First-principles data

compound, symmetry, theory, cell volume V (3 atoms) [Å³]
TaAl2 intermetallic, "P4/mmm, No. 123", vdW-DF3-opt2, 63.14